* TiRhGa (P63/mmc): DFT (r2SCAN) 3d-projected electron count per Ti site in the occupied bands 2.8, centroid of the occupied Ti 3d PDOS (E_F = 0) -1.90 eV, 4d-projected electron count per Rh site in the occupied bands 8.4, centroid of the occupied Rh 4d PDOS (E_F = 0) -2.91 eV, 4s-projected electron count per Ga site in the occupied bands 1.1, centroid of the occupied Ga 4s PDOS (E_F = 0) -7.42 eV
* intermetallic MgAg₄Au₄ (I4/mmm): DFT (r2SCAN) principal EFG component V_zz at the Mg site 0.38 ×10²¹ V/m², Mg-site field-gradient asymmetry parameter 0.00, magnitude of e²qQ/h at the Mg site 1.83 MHz, highest ν_NQR(Mg) 0.549 MHz, principal EFG component V_zz at the Ag site -2.87 ×10²¹ V/m², Ag-site field-gradient asymmetry parameter 0.65
* cesium aluminum selenide CsAlSe₂ (C2/c): DFT (r2SCAN) lowest zone-centre optic mode frequency (negative when imaginary) 30.65 1/cm, mean electronic dielectric constant ε_∞ 3.630, mean long-wavelength refractive index 1.905
* intermetallic Fe₄CoRh (F4̄3m): DFT (r2SCAN) electronic density of states near the Fermi level (within about 0.2 eV) 0.828 states/eV per atom, spin polarisation near the Fermi level -68.74 %, isotropic shear modulus μ (Hill approximation) 74.67 GPa, VRH Young's modulus 196.5 GPa, elastic stiffness c11 284.1 GPa, elastic stiffness c12 124.6 GPa
* C12A7 (Ca₁₂Al₁₄O₃₃) (P1): hybrid DFT (HSE06) calculated electronic band gap 4.26 eV; vs experiment: Ca12Al14O33 (I-43d): band gap 7.0 eV (stoichiometric insulating C12A7, approximate)
* copper magnesium fluoride CuMgF₅ (P2₁/c): DFT (r2SCAN) average electron effective mass 8.00 m_e
* LaAu2Sn2 (P4/nmm): DFT (r2SCAN) CIELAB lightness L* 80, redness (a*) 0.00, CIE b* 1, chroma in the CIE L*a*b* colour space 1
* Sc₂TeS₂ (Immm): DFT (r2SCAN) modulus of elasticity in shear 33 GPa, elastic modulus 83 GPa